DFT results

* monoclinic scandium gallium aluminum nitride (Sc3Ga2Al3N8) in Cm, no. 8: r2SCAN meta-GGA unit-cell volume 315.2 Å³, number of formula units Z 2
* monoclinic Ta3TiCN3 in Pm, no. 6: PET-OMAD-S (machine-learned potential) unit-cell volume 84.26 Å³, number of formula units Z 1, volume per atom 10.53 Å³
* tetragonal CaBeSi2S6 in P4/nbm, no. 125: r2SCAN+rVV10 unit-cell volume (Z = 4) 843.6 Å³
* orthorhombic intermetallic Ta2Ru3 in Fmmm, no. 69: HSEsol+SOC unit-cell volume (20 atoms) 303.8 Å³, volume per atom 15.19 Å³
* SrB5O7F3 in Cmc21: r2SCAN meta-GGA unit-cell volume 702.7 Å³, number of formula units Z 4
* cubic zinc lead oxide (Zn2PbO4) in Fd-3m, no. 227: r2SCAN+rVV10 unit-cell volume (56 atoms) 674.1 Å³
* TaWRu4 in Cmmm: PET-OMat-S (machine-learned potential) unit-cell volume 184.8 Å³, number of atoms in the cell 12
* C12H8Eu2N4O14 in C2/c: r2SCAN+rVV10 unit-cell volume 1787 Å³, number of atoms in the cell 160
* monoclinic yttrium aluminum oxide (Y3AlO6) in P21/c, no. 14: r2SCAN meta-GGA unit-cell volume 241.4 Å³, number of formula units Z 2, volume per atom 12.07 Å³
* monoclinic intermetallic V2Pd8Pt in C2/m, no. 12: r2SCAN meta-GGA unit-cell volume 323.0 Å³, number of formula units Z 2, volume per atom 14.68 Å³
* monoclinic Al4N3P in Cm, no. 8: GGA-PBEsol unit-cell volume 201.7 Å³, number of formula units Z 2
* cubic rubidium nickel chloride (Rb2NiCl6) in Fm-3m, no. 225: r2SCAN+rVV10 unit-cell volume 902.5 Å³, number of atoms in the cell 36, volume per atom 25.07 Å³
* tetragonal indium antimonide (InSb) in P42/mnm, no. 136: r2SCAN+rVV10 unit-cell volume 293.7 Å³, number of atoms in the cell 8, volume per atom 36.72 Å³
* orthorhombic palladium scandium neptunium oxide (PdSc2NpO8) in Cmmm, no. 65: r2SCAN meta-GGA unit-cell volume (Z = 2) 294.2 Å³
* NbMo3 in P4/mmm: GGA-PBEsol unit-cell volume 63.17 Å³, number of atoms in the cell 4
* CaPd5AlGa in Cmcm: r2SCAN meta-GGA unit-cell volume 506.7 Å³, number of atoms in the cell 32
* 1T-PtTe2: vdW-DF2 unit-cell volume (Z = 1) 89.66 Å³
* tetragonal intermetallic Au3Ni5 in I-4m2, no. 119: HSE06 hybrid DFT (remark: doubtful) unit-cell volume (16 atoms) 228.9 Å³
* orthorhombic intermetallic LaPd in Cmcm, no. 63: SevenNet-0 (machine-learned potential) unit-cell volume (Z = 4) 207.8 Å³
* cubic LaFeO3 in Pm-3m, no. 221: GGA-PBEsol (remark: doubtful) unit-cell volume 55.15 Å³, number of atoms in the cell 5
* cubic cesium scandium chloride (Cs3ScCl6) in Fm-3m, no. 225: GGA-PBEsol unit-cell volume 1441 Å³, number of atoms in the cell 40
* orthorhombic intermetallic RhIn2 in Cmc21, no. 36: r2SCAN meta-GGA unit-cell volume (12 atoms) 265.4 Å³, volume per atom 22.12 Å³
* La2YAlO6 in P3m1: SevenNet-l3i5 (machine-learned potential) unit-cell volume 140.3 Å³, number of atoms in the cell 10
* triclinic cesium zinc fluoride (Cs3ZnF6) in P-1, no. 2: vdW-DF3-opt1 unit-cell volume (Z = 1) 198.7 Å³